DFT results

Pt2Te (space group P63/mmc) / DFT-PBEsol / E_f -0.16 eV per atom
Li3LaY2Te6 (space group C2/m) / r²SCAN+rVV10 / energy above the hull (EAH) 14 meV per atom / atomization energy per atom 4.28 eV per atom / crystallographic density Dx 5.19 g/cm³ / energy of formation including the spin-orbit interaction -1.540 eV per atom
VPd2Au (space group P4/mmm), +0.75% uniaxial strain along [100] / DFT-PBEsol / atomic volume 14.7 Å³/atom
K4BeAs2 (space group R-3m), selenium atom occupying an arsenic lattice site, 1 in 8 / optPBE-vdW (remark: doubtful: it includes the strain energy of another functional's geometry) / substitutional energy -0.63 eV
BaAg2 (space group P6/mmm) / DFT-r2SCAN / ħΩ_p 4.1 eV / Fermi velocity vF (rms) 0.75 ×10⁶ m/s / density of states at the Fermi level for both spins 0.34 per eV per atom / Eliashberg coupling constant λ 0.21 / transport e-ph coupling strength (λtr) 0.20 / median phonon energy weighted by α_tr²F(ω)/ω 7.7 meV
HfFeSi (space group Pnma), (100) slab, top layer half a layer of Hf, then Fe / DFT-r2SCAN / workfunction 3.48 eV
Cs3Pb2Br7 (space group I4/mmm) / DFT-HSE06 / computed smallest direct band-gap energy Eg,dir 2.59 eV / computed band gap including spin-orbit coupling 1.59 eV / computed minimum vertical band gap in the presence of SOC 1.59 eV
cesium bismuthide (Cs3Bi) (space group Fm-3m) / r²SCAN+rVV10 (remark: without LO-TO splitting) / top zone-centre optical mode 67 cm-1
double perovskite barium zinc tungstate / r²SCAN0 / computed electronic band gap 5.65 eV
Cu3Nb2S8 (space group P-3m1) / rVV10 / E_f -0.53 eV per atom
Ag2AlBS4 (space group I-4) / DFT-r2SCAN / fixed-lattice el-ph contribution to dE_g/dT at 300 K -0.32 meV/K / electron-phonon zero-point renormalization of the band gap (fixed lattice) -109 meV / constant-volume vibrational band-gap renormalisation at 300 K -165 meV
Ba2Ca2Sb2O (space group I4/mmm) / r²SCAN+rVV10 / EFG Vzz (O) 0.55 ×10²¹ V/m² / O-site field-gradient asymmetry parameter 0.00 / modulus of the oxygen nuclear quadrupole coupling e²Qq/h 0.340 MHz / highest-frequency O NQR line 0.102 MHz
antifluorite rubidium sulfide (space group Fm-3m) / B3LYP / computed electronic band gap 3.13 eV
Lu3NbO7 (space group Pnma) / DFT-r2SCAN (remark: doubtful) / effective mass of electrons 2.49 mₑ
HfNb2Sb (space group Cmcm) / DFT-r2SCAN / ħω_p 3.36 eV / √⟨v_F²⟩ 4.16 ×10⁵ m/s / λ × ρ0 19.8 ×10⁻¹⁶ Ω m² / ħω_p,min 2.46 eV / largest intraband plasma frequency 3.94 eV / best-axis ρλ 14.5 ×10⁻¹⁶ Ω m²
La2NiB10 (space group Pbam) / DFT-r2SCAN / optical reflectivity R at 450 nm 32 % / optical reflectivity R at 550 nm 39 % / optical reflectivity R at 633 nm 43 % / optical reflectivity R at 650 nm 44 %
La3BeInS7 (space group P63) / DFT-r2SCAN / bulk elastic modulus 54 GPa
La6Ir3Pd (space group P21/m) / DFT-r2SCAN / E_f -0.75 eV per atom
ZnTi2Se4 (space group Fd-3m) / DFT-r2SCAN / average QTAIM atomic volume of Zn 14.7 Å³ / average QTAIM atomic volume of Ti 10.6 Å³ / average QTAIM atomic volume of Se 29.4 Å³
BiCuBr4 (space group P-1) / DFT-r2SCAN / E_f -0.66 eV per atom
Ca2MgNpO6 (space group P21/c) / r²SCAN+U / mean Bader charge on calcium atoms 1.60 e / mean Bader charge on magnesium atoms 1.76 e / mean Bader charge on neptunium atoms 2.76 e / mean Bader charge on oxygen atoms -1.29 e
Ag2HgSnTe3S (space group Cm) / HSE06 + SOC / undoped Seebeck coefficient along the best-conducting direction at 300 K -135 μV K⁻¹ / undoped Seebeck coefficient along the best-conducting direction at 600 K -123 μV K⁻¹ / undoped Seebeck coefficient along the best-conducting direction at 900 K -80 μV K⁻¹ / 300 K undoped thermopower along the axis of second-highest σ -569 μV K⁻¹ / 600 K undoped thermopower along the axis of second-highest σ -332 μV K⁻¹ / 900 K undoped thermopower along the axis of second-highest σ -249 μV K⁻¹
calcium metagermanate (CaGeO3) (space group C2/c), hole-type charge carriers / r²SCAN + SOC / thermopower at 600 K for a doping level of 1e+18 cm⁻³ 759 μV K⁻¹ / thermopower at 600 K for a doping level of 1e+19 cm⁻³ 560 μV K⁻¹ / thermopower at 600 K for a doping level of 1e+20 cm⁻³ 363 μV K⁻¹ / thermopower at 600 K for a doping level of 1e+21 cm⁻³ 169 μV K⁻¹
LaNiTeO6 (space group C2) / Meep, on r²SCAN with the gap of HSE06 / 365 nm extinction ratio as a wire-grid polarizer 0.6 dB / 365 nm transmittance as a wire-grid polarizer 95 %
Pb3ZnSTe3 (space group Amm2) / DFT-PBEsol / computed electronic band gap 0.57 eV
Ti10ON (space group P-1) / DFT-r2SCAN / electronic DOS in a window of about ±0.4 eV centered on the Fermi energy 0.768 states/eV per atom
ZrSi on diamond(110) / DFT-r2SCAN / interfacial energy γ 3.87 J/m^2
Mg3Ga4Al7 (space group C2/m) / DFT-r2SCAN / electronic density of states at the Fermi level N(EF) 0.30 per eV per atom
BaCaHgP2 (space group Cmc21) / r²SCAN+rVV10 / hole mass along the a-axis 0.17 mₑ / effective hole mass parallel to b 0.51 mₑ / effective mass of holes in the c direction 1.0 mₑ
CaCuF4 (space group I4/mcm), (101) slab, top layer F, then Ca, from the bulk band edges / DFT-r2SCAN / surface EA 3.90 eV
Li2HgInF8 (space group I-4m2) / r²SCAN shifted to the HSE06 gap / computed onset energy in excess of the band gap Eg 0.00 eV / absorption threshold for vertical transitions at α = 10 μm⁻¹ 1.99 eV / ideal solar cell efficiency for a 0.5 μm thick absorber with direct absorption only 23.2 %
Au2Ag3 (space group C2/m), (001) slab, 9.1 Å film / DFT-r2SCAN / electronic DOS in a window of about ±0.2 eV centered on the Fermi energy 0.310 states/eV per atom